Simulation summary

TiFe (Pm-3m), holes
functional: r2SCAN + SOC
remark: The undoped crystal's own electrons and holes change the coefficient by 10 μV/K or more up to 10²¹ per cm³ at 300 K, up to 10²¹ at 600 K and up to 10²¹ at 900 K, and the second set's often at heavier doping and lower temperature too. Those values hang on the overlap, and on giving electrons and holes the same relaxation time. HSE06 gives these bands no gap
Seebeck coefficient S at T = 900 K and doping concentration 1e+18 cm⁻³: 12 uV/K
Seebeck coefficient S at T = 900 K and doping concentration 1e+19 cm⁻³: 12 uV/K
Seebeck coefficient S at T = 900 K and doping concentration 1e+20 cm⁻³: 12 uV/K
Seebeck coefficient S at T = 900 K and doping concentration 1e+21 cm⁻³: 14 uV/K

hexagonal In2Sr (P63/mmc), electron transport
functional: r2SCAN + SOC
remark: The undoped crystal's own electrons and holes change the coefficient by 10 μV/K or more up to 10²⁰ per cm³ at 300 K, up to 10²¹ at 600 K and up to 10²¹ at 900 K, and the second set's often at heavier doping and lower temperature too. Those values hang on the overlap, and on giving electrons and holes the same relaxation time. r2SCAN can close a real gap. HSE06 gives these bands no gap
Seebeck coefficient S at T = 900 K and doping concentration 1e+18 cm⁻³: -58 uV/K
Seebeck coefficient S at T = 900 K and doping concentration 1e+19 cm⁻³: -59 uV/K
Seebeck coefficient S at T = 900 K and doping concentration 1e+20 cm⁻³: -67 uV/K
Seebeck coefficient S at T = 900 K and doping concentration 1e+21 cm⁻³: -78 uV/K

rhombohedral MgSnTe2 (R-3m), holes
functional: r2SCAN + SOC
remark: The undoped crystal's own electrons and holes change the coefficient by 10 μV/K or more up to 10¹⁹ per cm³ at 300 K, up to 10²⁰ at 600 K and up to 10²⁰ at 900 K, and the second set's often at heavier doping and lower temperature too. Those values, of which some even have their sign reversed, hang on the overlap, and on giving electrons and holes the same relaxation time. r2SCAN can close a real gap. HSE06 gives these bands no gap
Seebeck coefficient S at T = 900 K and doping concentration 1e+18 cm⁻³: -103 uV/K
Seebeck coefficient S at T = 900 K and doping concentration 1e+19 cm⁻³: -93 uV/K
Seebeck coefficient S at T = 900 K and doping concentration 1e+20 cm⁻³: 19 uV/K

monoclinic Cu2HgSSiTe3 (Cm), electron transport
functional: HSE06 + SOC
Seebeck coefficient S at T = 900 K and doping concentration 1e+18 cm⁻³: -415 uV/K
Seebeck coefficient S at T = 900 K and doping concentration 1e+19 cm⁻³: -281 uV/K
Seebeck coefficient S at T = 900 K and doping concentration 1e+20 cm⁻³: -132 uV/K

tetragonal Cl7Cs3Mg2 (I4/mmm), electron transport
functional: HSE06 + SOC
Seebeck coefficient S at T = 900 K and doping concentration 1e+18 cm⁻³: -532 uV/K
Seebeck coefficient S at T = 900 K and doping concentration 1e+19 cm⁻³: -336 uV/K
Seebeck coefficient S at T = 900 K and doping concentration 1e+20 cm⁻³: -151 uV/K

ZnIn2Se2S2 (P1), electrons
functional: HSE06 + SOC
Seebeck coefficient S at T = 900 K and doping concentration 1e+18 cm⁻³: -428 uV/K
Seebeck coefficient S at T = 900 K and doping concentration 1e+19 cm⁻³: -236 uV/K
Seebeck coefficient S at T = 900 K and doping concentration 1e+20 cm⁻³: -87 uV/K

triclinic P2PdSi3 (P1), holes
functional: r2SCAN + SOC
remark: The undoped crystal's own electrons and holes change the coefficient by 10 μV/K or more up to 10¹⁸ per cm³ at 300 K, up to 10¹⁹ at 600 K and up to 10²⁰ at 900 K, and the second set's often at heavier doping and lower temperature too. Those values, of which some even have their sign reversed, hang on the gap, and on giving electrons and holes the same relaxation time. r2SCAN usually makes a gap too narrow. HSE06 gives these bands a gap of 0.35 eV
Seebeck coefficient S at T = 900 K and doping concentration 1e+18 cm⁻³: -22 uV/K
Seebeck coefficient S at T = 900 K and doping concentration 1e+19 cm⁻³: 12 uV/K
Seebeck coefficient S at T = 900 K and doping concentration 1e+20 cm⁻³: 190 uV/K
Seebeck coefficient S at T = 900 K and doping concentration 1e+21 cm⁻³: 113 uV/K

monoclinic Ni2Pd2Sb4Zr3 (Pm), holes
functional: r2SCAN + SOC
remark: The undoped crystal's own electrons and holes change the coefficient by 10 μV/K or more up to 10²¹ per cm³ at 300 K, up to 10²¹ at 600 K and up to 10²¹ at 900 K, and the second set's often at heavier doping and lower temperature too. Those values, of which some even have their sign reversed, hang on the overlap, and on giving electrons and holes the same relaxation time. HSE06 gives these bands no gap
Seebeck coefficient S at T = 900 K and doping concentration 1e+18 cm⁻³: -34 uV/K
Seebeck coefficient S at T = 900 K and doping concentration 1e+19 cm⁻³: -34 uV/K
Seebeck coefficient S at T = 900 K and doping concentration 1e+20 cm⁻³: -33 uV/K
Seebeck coefficient S at T = 900 K and doping concentration 1e+21 cm⁻³: -21 uV/K